formula & symmetry & system & functional & remark & result \\
\hline
cubic BaNiGa & P2$_{1}$3, no. 198 & - & r²SCAN & - & second-order elastic constant C$_{11}$ 67.3 GPa; second-order elastic constant C$_{12}$ 41.2 GPa; second-order elastic constant C$_{44}$ 12.2 GPa \\
monoclinic C$_{3}$H$_{16}$N$_{6}$O$_{2}$S$_{3}$ & C2/c, no. 15 & - & r²SCAN+rVV10 & - & E$_{hull}$ 30 meV per atom; energy of cohesion 3.89 eV atom⁻¹; crystal density 1.55 g/cm³ \\
Ga4PBi3 & P-43m & - & r²SCAN & - & density of states N(E) averaged over approximately E$_{F}$ ± 0.4 eV 0.081 states/eV per atom; VRH shear modulus G 28.38 GPa; Young's modulus E in the Hill approximation 71.59 GPa; elastic constant C$_{11}$ 77.59 GPa; elastic constant C$_{12}$ 36.18 GPa; elastic constant C$_{44}$ 35.06 GPa \\
orthorhombic Na$_{3}$Gd(CO$_{3}$)$_{3}$ & Ama2, no. 40 & - & r²SCAN & - & bulk elastic modulus 69 GPa \\
tetragonal Hg$_{2}$SiSe$_{4}$ & I$\bar{4}$, no. 82 & - & r²SCAN+rVV10 & - & calculated direct band gap 1.23 eV; calculated band gap with SOC 1.10 eV \\
monoclinic Cd$_{2}$HgZnSe$_{4}$ & Cm, no. 8 & - & LDA & doubtful: it includes the strain energy of another functional's geometry & formation energy -0.44 eV atom⁻¹ \\
NbOCl3 & P42/mnm & - & HSE & - & high-frequency relative permittivity 3.99; n 2.00; birefringence Δn 0.240; reflectance R (hν < E$_{g}$) 0.111; optical polarizability 13.4 Å³ per formula unit \\
monoclinic La$_{2}$YAg$_{2}$ & P2$_{1}$/m, no. 11 & - & r²SCAN & - & free-carrier plasma energy without interband screening 2.64 eV; smallest eigenvalue of the unscreened plasma frequency tensor 2.39 eV; lowest plasmon frequency 10.77 eV; negative of the ratio of the real to the imaginary part of the permittivity at 633 nm 0.51; solar absorptance at zero transmittance 36 %; visible light transmittance of a 10 nm film 29 % \\
monoclinic K$_{3}$DyY$_{2}$Se$_{6}$ & C2/m, no. 12 & - & r²SCAN+rVV10 & - & Dy–Se nearest-neighbor distance 2.87 angstrom; Y–Se nearest-neighbor distance 2.88 angstrom; K–Se nearest-neighbor distance 3.27 angstrom \\
orthorhombic Ra$_{2}$OCl$_{2}$ & Ibam, no. 72 & - & r²SCAN+rVV10 shifted to the HSE06 gap & - & lowest photon energy with direct absorption coefficient α$_{dir}$ ≥ 1 μm⁻¹ 4.49 eV; calculated absorption onset energy minus bandgap 0.23 eV; lowest photon energy with direct absorption coefficient α$_{dir}$ ≥ 10 μm⁻¹ 5.92 eV; α$_{dir}$(589 nm) 0.00 per μm; ideal solar cell efficiency for a 0.5 μm thick absorber with direct absorption only 0.0 % \\
antiperovskite Ca$_{3}$SnO & - & N-for-Sn substitution & r²SCAN with HSE06 band edges & - & trap level E$_{t}$ − E$_{v}$ (+1/0) 0.27 eV; trap depth E$_{c}$ − E$_{t}$ (+1/0) 0.10 eV \\
Ti(0001)/ML GaTe junction & - & - & r²SCAN+rVV10 & - & work of adhesion W$_{adh}$ for rigid separation 1.52 J/m2; interfacial spacing 2.46 angstrom; contact work function 4.54 eV; vacuum level shift on adding the 2D layer -0.314 eV \\